trigonal TiNb<sub>2</sub>CN<sub>2</sub> [P-3m1] was studied in r2SCAN, where its cell volume V equals 63.14 Å³, its number of formula units Z equals 1 and its volume per atom equals 10.52 Å³.
tetragonal FePd<sub>6</sub>Pt [P4/mmm] was studied in r2SCAN, where its volume of the unit cell (8 atoms) equals 117.9 Å³.
V2Ag5Au3 [Amm2] was studied in PBEsol (remark: doubtful), where its unit cell volume (Z = 2) equals 322.4 Å³.
Within GFN1-xTB (tight binding), hexagonal SiSn [P6<sub>3</sub>mc] is found to have a cell volume of 110.1 Å³ and a number of formula units Z of 2.